{"formula": "Ba3Fe2O6", "sg": "I4/mmm, No. 139", "xc": "r2SCAN+U", "c_V(298 K) [J/(g K)]": 0.379}
{"formula": "Sr2Ca3As4", "sg": "P21/c", "xc": "r2SCAN+rVV10", "c_V(298 K) [J/(g K)]": 0.361}
{"formula": "LiMnO4", "sg": "Cmcm", "xc": "r²SCAN", "c_V(298 K) [J/(g K)]": 0.849}
{"formula": "Mn7F16", "sg": "R-3, No. 148", "xc": "r2SCAN+U", "c_V(298 K) [J/(g K)]": 0.721}
{"formula": "SrZrSi2O7", "sg": "C2, No. 5", "xc": "r²SCAN", "c_V(298 K) [J/(g K)]": 0.538}
{"formula": "MnGa2MoO6", "sg": "C2/c, No. 15", "xc": "r2SCAN+U", "c_V(298 K) [J/(g K)]": 0.490}
{"formula": "KScO2", "sg": "R-3m, No. 166", "xc": "r²SCAN", "c_V(298 K) [J/(g K)]": 0.707}
{"formula": "Hf2N2Se", "sg": "P63/mmc, No. 194", "xc": "r²SCAN", "c_V(298 K) [J/(g K)]": 0.215}
{"formula": "K3SbS3", "sg": "P213, No. 198", "xc": "r2SCAN+rVV10", "c_V(298 K) [J/(g K)]": 0.493}
{"formula": "BaAg2SiS4", "sg": "I222, No. 23", "xc": "r²SCAN", "c_V(298 K) [J/(g K)]": 0.353}
{"formula": "Na3AgS2", "sg": "Ibam", "xc": "r²SCAN", "c_V(298 K) [J/(g K)]": 0.583}
{"formula": "Er3NiGaS7", "sg": "P63, No. 173", "xc": "r²SCAN", "c_V(298 K) [J/(g K)]": 0.320}